According to r²SCAN+rVV10, AuGaCl5 (space group #15) has a formation energy from the elements of -0.93 eV/atom.
According to r2SCAN meta-GGA, AgInZrS4 (space group #74) has an average second-order on-site IFC of Ag atoms of 52 N/m, an average second-order on-site IFC of In atoms of 111 N/m, an average second-order on-site IFC of Zr atoms of 136 N/m and an average second-order on-site IFC of S atoms of 118 N/m.
At the r²SCAN+rVV10 level, 3R-gallium selenide shows an upper bound on the polarization switching barrier of 310 meV atom⁻¹, a polar double-well depth (upper bound) of 4.1 meV atom⁻¹ and an excess energy of the non-polar reference phase over the polar crystal of 4.1 meV atom⁻¹.
According to DD-RSH-CAM, H_i in Ba4Hf3O10 (space group #139) has a (+/−) transition level above the valence band of 4.22 eV and a (+/−) transition level below the conduction band of 2.21 eV.
At the DFT (PBEsol) level, Pt3Cu2ZnH2 (space group #123) shows a volume of 10.8 Å3/atom.
According to r2SCAN meta-GGA, Hf4Pd7Ga6 (space group #229) has a plasma energy of 2.62 eV, an rms Fermi velocity ⟨v_F²⟩^(1/2) of 3.08 ×10⁵ m/s and a resistivity–mean free path product (ρλ) of 22.9 ×10⁻¹⁶ Ω m².
At the r2SCAN meta-GGA level, amorphous Hf0.8Al0.2O1.9 on GaSb (remark: a learned potential made the glass; this method failed its lab check) shows an insulator density of 7.823 g/cm³ and an electronic contribution to the insulator's dielectric constant of 3.777.
According to r2SCAN meta-GGA, FePt2 (space group Cmcm) has a mean net atomic charge of Fe from Bader analysis of 0.92 e and a mean net atomic charge of Pt from Bader analysis of -0.46 e.
According to r2SCAN meta-GGA, NiRh2B2 (space group #15) has a plasma energy of 3.74 eV, an rms Fermi velocity ⟨v_F²⟩^(1/2) of 3.12 ×10⁵ m/s, a resistivity–mean free path product (ρλ) of 11.9 ×10⁻¹⁶ Ω m², an ω_p,min of 3.15 eV, an ω_p,max of 4.53 eV and a ρ_0λ along the best axis of 8.76 ×10⁻¹⁶ Ω m².
According to r2SCAN meta-GGA, LaAu4In5 (space group #12) has a plasma energy of 4.60 eV, an rms Fermi velocity ⟨v_F²⟩^(1/2) of 6.88 ×10⁵ m/s, a resistivity–mean free path product (ρλ) of 17.2 ×10⁻¹⁶ Ω m², an ω_p,min of 3.48 eV, an ω_p,max of 5.73 eV and a ρ_0λ along the best axis of 11.6 ×10⁻¹⁶ Ω m².
According to r²SCAN+rVV10, a-Hf0.41Zr0.35Al0.24O1.61N0.18 (remark: a learned potential made the glass) has a mass density (ρ) of 6.798 g/cm³, an E-modulus of 130.196 GPa, a mean cationic coordination number ⟨CN⟩ of 5.815, an average bond length of 2.064 Å and a ΔE_form of -3.348 eV/atom.
According to r²SCAN+rVV10 with HSE06 band edges, rubidium hexachloroplumbate (110) (Fm-3m) on top of indium phosphide (110) (F-43m) has a valence band discontinuity ΔE_v (positive if higher in Rb2PbCl6) of -2.11 eV and a conduction band discontinuity ΔE_c (positive if higher in Rb2PbCl6) of -1.21 eV.